DFT results

Pd₅TeV (space group P4/mmm, tetragonal) / DFT-PBEsol / unit-cell volume (Z = 1): 114.8 Å³ / volume per atom: 16.39 Å³
NbOZr₃ (space group Pm-3m, cubic) / DFT (r2SCAN) / volume of the conventional unit cell: 90.35 Å³ / number of atoms in the cell: 5
dirubidium oxide (space group P-3m1, trigonal) / r2SCAN+rVV10 / volume of the conventional unit cell (3 atoms): 84.12 Å³
lithium metaaluminate (space group P3m1, trigonal) / DFT-PBEsol / unit-cell volume: 34.82 Å³ / number of formula units Z: 1 / volume per atom: 8.705 Å³